First-principles data

Compound  Symmetry  Functional  Result
monoclinic K2(HF)4(HF2)F  P2_1/c, monoclinic  r2SCAN meta-GGA  r.m.s. amplitude of vibration of fluorine parallel to the a axis at 298 K 0.178 Å; rms displacement u_rms of F along [010] at T = 298 K 0.198 Å; u_rms,∥c(F, 298 K) 0.187 Å
KCrV2O7  P2/c  r2SCAN+U  r.m.s. amplitude of vibration of vanadium parallel to the a axis at 298 K 0.077 Å; rms displacement u_rms of V along [010] at T = 298 K 0.069 Å; u_rms,∥c(V, 298 K) 0.066 Å; r.m.s. amplitude of vibration of oxygen parallel to the a axis at 298 K 0.095 Å; rms displacement u_rms of O along [010] at T = 298 K 0.084 Å; u_rms,∥c(O, 298 K) 0.086 Å
Y3MoO6  R-3  r2SCAN+U  u_rms,∥c(Y, 298 K) 0.067 Å; root-mean-square displacement of yttrium perpendicular to the c axis at 298 K 0.063 Å; u_rms,∥c(Mo, 298 K) 0.062 Å; root-mean-square displacement of molybdenum perpendicular to the c axis at 298 K 0.058 Å; u_rms,∥c(O, 298 K) 0.082 Å; root-mean-square displacement of oxygen perpendicular to the c axis at 298 K 0.075 Å
RhO(OH)  Pmn21  r2SCAN meta-GGA  r.m.s. amplitude of vibration of hydrogen parallel to the a axis at 298 K 0.124 Å; rms displacement u_rms of H along [010] at T = 298 K 0.115 Å; u_rms,∥c(H, 298 K) 0.119 Å
orthorhombic lanthanum dicyanamide (LaC6N9)  Cmcm, orthorhombic  r2SCAN meta-GGA  r.m.s. amplitude of vibration of lanthanum parallel to the a axis at 298 K 0.081 Å; rms displacement u_rms of La along [010] at T = 298 K 0.113 Å; u_rms,∥c(La, 298 K) 0.119 Å; r.m.s. amplitude of vibration of carbon parallel to the a axis at 298 K 0.126 Å; rms displacement u_rms of C along [010] at T = 298 K 0.143 Å; u_rms,∥c(C, 298 K) 0.147 Å
Ag2WS4  P-42m  r2SCAN+rVV10  u_rms,∥c(Ag, 298 K) 0.211 Å; root-mean-square displacement of silver perpendicular to the c axis at 298 K 0.165 Å; u_rms,∥c(W, 298 K) 0.134 Å; root-mean-square displacement of tungsten perpendicular to the c axis at 298 K 0.103 Å; u_rms,∥c(S, 298 K) 0.158 Å; root-mean-square displacement of sulfur perpendicular to the c axis at 298 K 0.139 Å
orthorhombic Sr4FeRuO8  Cmmm, orthorhombic  r2SCAN+U  r.m.s. amplitude of vibration of ruthenium parallel to the a axis at 298 K 0.051 Å; rms displacement u_rms of Ru along [010] at T = 298 K 0.060 Å; u_rms,∥c(Ru, 298 K) 0.051 Å; r.m.s. amplitude of vibration of oxygen parallel to the a axis at 298 K 0.094 Å; rms displacement u_rms of O along [010] at T = 298 K 0.088 Å; u_rms,∥c(O, 298 K) 0.095 Å
scheelite-type silver perrhenate  -  r2SCAN meta-GGA  u_rms,∥c(Ag, 298 K) 0.131 Å; root-mean-square displacement of silver perpendicular to the c axis at 298 K 0.138 Å; u_rms,∥c(Re, 298 K) 0.123 Å; root-mean-square displacement of rhenium perpendicular to the c axis at 298 K 0.109 Å; u_rms,∥c(O, 298 K) 0.146 Å; root-mean-square displacement of oxygen perpendicular to the c axis at 298 K 0.135 Å
tetragonal Li2SrGeS4  I-42m, tetragonal  r2SCAN meta-GGA  u_rms,∥c(Li, 298 K) 0.172 Å; root-mean-square displacement of lithium perpendicular to the c axis at 298 K 0.128 Å; u_rms,∥c(Sr, 298 K) 0.107 Å; root-mean-square displacement of strontium perpendicular to the c axis at 298 K 0.106 Å; u_rms,∥c(Ge, 298 K) 0.094 Å; root-mean-square displacement of germanium perpendicular to the c axis at 298 K 0.086 Å
Ba3Nb2VO9  P-3m1  r2SCAN+U  u_rms,∥c(Ba, 298 K) 0.075 Å; root-mean-square displacement of barium perpendicular to the c axis at 298 K 0.075 Å; u_rms,∥c(Nb, 298 K) 0.053 Å; root-mean-square displacement of niobium perpendicular to the c axis at 298 K 0.054 Å; u_rms,∥c(V, 298 K) 0.058 Å; root-mean-square displacement of vanadium perpendicular to the c axis at 298 K 0.057 Å
tetragonal Ag2ZnSiTe4  I-4, tetragonal  r2SCAN+rVV10  u_rms,∥c(Te, 298 K) 0.134 Å; root-mean-square displacement of tellurium perpendicular to the c axis at 298 K 0.123 Å
LaCuO3  R-3c  r2SCAN meta-GGA  u_rms,∥c(La, 298 K) 0.072 Å; root-mean-square displacement of lanthanum perpendicular to the c axis at 298 K 0.073 Å; u_rms,∥c(Cu, 298 K) 0.055 Å; root-mean-square displacement of copper perpendicular to the c axis at 298 K 0.056 Å; u_rms,∥c(O, 298 K) 0.095 Å; root-mean-square displacement of oxygen perpendicular to the c axis at 298 K 0.087 Å
monoclinic Na2BeB2O5  C2/c, monoclinic  r2SCAN meta-GGA  r.m.s. amplitude of vibration of boron parallel to the a axis at 298 K 0.080 Å; rms displacement u_rms of B along [010] at T = 298 K 0.078 Å; u_rms,∥c(B, 298 K) 0.099 Å; r.m.s. amplitude of vibration of oxygen parallel to the a axis at 298 K 0.095 Å; rms displacement u_rms of O along [010] at T = 298 K 0.084 Å; u_rms,∥c(O, 298 K) 0.117 Å
orthorhombic Ag2ZnSiS4  Pmn2_1, orthorhombic  r2SCAN meta-GGA  r.m.s. amplitude of vibration of silicon parallel to the a axis at 298 K 0.093 Å; rms displacement u_rms of Si along [010] at T = 298 K 0.097 Å; u_rms,∥c(Si, 298 K) 0.095 Å; r.m.s. amplitude of vibration of sulfur parallel to the a axis at 298 K 0.113 Å; rms displacement u_rms of S along [010] at T = 298 K 0.109 Å; u_rms,∥c(S, 298 K) 0.109 Å
monoclinic BaSnS2  P2_1/c, monoclinic  r2SCAN+rVV10  r.m.s. amplitude of vibration of sulfur parallel to the a axis at 298 K 0.118 Å; rms displacement u_rms of S along [010] at T = 298 K 0.132 Å; u_rms,∥c(S, 298 K) 0.120 Å
monoclinic Ba4La2RuSbO12  C2/m, monoclinic  r2SCAN meta-GGA  r.m.s. amplitude of vibration of ruthenium parallel to the a axis at 298 K 0.059 Å; rms displacement u_rms of Ru along [010] at T = 298 K 0.060 Å; u_rms,∥c(Ru, 298 K) 0.058 Å; r.m.s. amplitude of vibration of antimony parallel to the a axis at 298 K 0.058 Å; rms displacement u_rms of Sb along [010] at T = 298 K 0.057 Å; u_rms,∥c(Sb, 298 K) 0.058 Å
monoclinic ZrSi2O6  C2/c, monoclinic  r2SCAN meta-GGA  r.m.s. amplitude of vibration of zirconium parallel to the a axis at 298 K 0.064 Å; rms displacement u_rms of Zr along [010] at T = 298 K 0.064 Å; u_rms,∥c(Zr, 298 K) 0.069 Å; r.m.s. amplitude of vibration of silicon parallel to the a axis at 298 K 0.066 Å; rms displacement u_rms of Si along [010] at T = 298 K 0.078 Å; u_rms,∥c(Si, 298 K) 0.066 Å
SrCaTi2Ge2O10  P21  r2SCAN meta-GGA  r.m.s. amplitude of vibration of titanium parallel to the a axis at 298 K 0.071 Å; rms displacement u_rms of Ti along [010] at T = 298 K 0.068 Å; u_rms,∥c(Ti, 298 K) 0.069 Å; r.m.s. amplitude of vibration of germanium parallel to the a axis at 298 K 0.063 Å; rms displacement u_rms of Ge along [010] at T = 298 K 0.061 Å; u_rms,∥c(Ge, 298 K) 0.068 Å
Sc4Bi3Te  Cmmm  r2SCAN+rVV10  r.m.s. amplitude of vibration of scandium parallel to the a axis at 298 K 0.103 Å; rms displacement u_rms of Sc along [010] at T = 298 K 0.104 Å; u_rms,∥c(Sc, 298 K) 0.103 Å; r.m.s. amplitude of vibration of bismuth parallel to the a axis at 298 K 0.090 Å; rms displacement u_rms of Bi along [010] at T = 298 K 0.091 Å; u_rms,∥c(Bi, 298 K) 0.089 Å
orthorhombic Ba2Si5N8  Pmn2_1, orthorhombic  r2SCAN meta-GGA  r.m.s. amplitude of vibration of nitrogen parallel to the a axis at 298 K 0.068 Å; rms displacement u_rms of N along [010] at T = 298 K 0.065 Å; u_rms,∥c(N, 298 K) 0.072 Å
hexagonal La3FeInS7  P6_3, hexagonal  r2SCAN meta-GGA  u_rms,∥c(La, 298 K) 0.108 Å; root-mean-square displacement of lanthanum perpendicular to the c axis at 298 K 0.097 Å; u_rms,∥c(Fe, 298 K) 0.108 Å; root-mean-square displacement of iron perpendicular to the c axis at 298 K 0.118 Å; u_rms,∥c(In, 298 K) 0.086 Å; root-mean-square displacement of indium perpendicular to the c axis at 298 K 0.113 Å